{"compound": "CaKO5Re", "space_group": "Cmcm", "method": "r2SCAN", "cell volume [Å³]": 497.6, "number of formula units Z": 4}
{"compound": "B1 CaSe", "method": "rev-vdW-DF2", "unit cell volume (8 atoms) [Å³]": 207.2}
{"compound": "Co2NiSi6", "space_group": "P-3m1", "method": "MACE-MPA-0 (machine-learned potential)", "cell volume (Z = 1) [Å³]": 117.7}
{"compound": "Si2P2Se", "space_group": "Cmc21", "method": "r2SCAN", "conventional cell volume (20 atoms) [Å³]": 427.4}
{"compound": "ordered Si0.5Ge2.5N4", "space_group": "R-3m", "method": "PBEsol", "conventional cell volume (hexagonal axes) [Å³]": 405.7, "number of atoms in the cell": 42}
{"compound": "ordered Hf0.5Ti0.5O2", "space_group": "I41/a", "method": "PW91", "volume of the conventional unit cell (24 atoms) [Å³]": 260.2, "volume per atom [Å³]": 10.84}
{"compound": "PrFeSb3", "space_group": "Pbcm", "method": "r2SCAN", "cell volume [Å³]": 1007, "number of formula units Z": 8}
{"compound": "C2Zr3", "space_group": "P63/mmc", "method": "PBEsol", "volume of the conventional unit cell [Å³]": 154.4, "number of atoms in the cell": 10}
{"compound": "Mg3Sb2", "space_group": "Ia-3", "method": "r2SCAN", "cell volume (80 atoms) [Å³]": 2358, "volume per atom [Å³]": 29.47}
{"compound": "Ni9PdPt2", "space_group": "P4/mmm", "method": "EAM (force field)", "unit-cell volume (Z = 1) [Å³]": 139.5}
{"compound": "eta-Ta2N3", "space_group": "Pnma", "method": "MACE-MPA-0 (machine-learned potential)", "conventional cell volume (Z = 4) [Å³]": 200.3}
{"compound": "AuHfN", "space_group": "R-3m", "method": "PBEsol", "conventional cell volume (hexagonal axes, 18 atoms) [Å³]": 286.8, "volume per atom [Å³]": 15.93}
{"compound": "Al5Er3O12 garnet", "method": "HSE06", "volume of the unit cell (Z = 8) [Å³]": 1699, "volume per atom [Å³]": 10.62}
{"compound": "Cs2Hg3Pb2S8", "space_group": "P-1", "method": "HSE12s", "unit cell volume [Å³]": 479.3, "number of atoms in the cell": 15}
{"compound": "Co2Nb5", "space_group": "I4/mmm", "method": "r2SCAN", "volume of the conventional unit cell (14 atoms) [Å³]": 221.0}
{"compound": "Cu8Lu3O16", "space_group": "P-4", "method": "r2SCAN+U", "unit cell volume [Å³]": 292.7, "number of formula units Z": 1}
{"compound": "AgAl3Y4", "space_group": "I4/mmm", "method": "PET-OMat-S (machine-learned potential)", "conventional cell volume [Å³]": 381.1, "number of formula units Z": 2, "volume per atom [Å³]": 23.82}
{"compound": "AgLaPt", "space_group": "Cmcm", "method": "r2SCAN", "volume of the unit cell [Å³]": 281.3, "number of formula units Z": 4}
{"compound": "CsMo3Se3", "space_group": "P63/m", "method": "r2SCAN", "conventional cell volume (Z = 2) [Å³]": 369.3, "volume per atom [Å³]": 26.38}
{"compound": "Ag2Br3Rb", "space_group": "Cmc21", "method": "r2SCAN+rVV10", "unit-cell volume [Å³]": 729.8, "number of formula units Z": 4}
{"compound": "N2PdY2", "space_group": "I4/mmm", "method": "PBEsol", "unit cell volume [Å³]": 147.0, "number of atoms in the cell": 10, "volume per atom [Å³]": 14.70}
{"compound": "GeO4Rb2Zn", "space_group": "Cmc21", "method": "r2SCAN", "volume of the conventional unit cell [Å³]": 559.0, "number of formula units Z": 4, "volume per atom [Å³]": 17.47}
{"compound": "LuAgO", "space_group": "P4/nmm", "method": "BLYP", "conventional cell volume (Z = 2) [Å³]": 112.7}
{"compound": "Ag2F8FeSr", "space_group": "P2/m", "method": "r2SCAN+U", "unit cell volume (Z = 1) [Å³]": 171.5}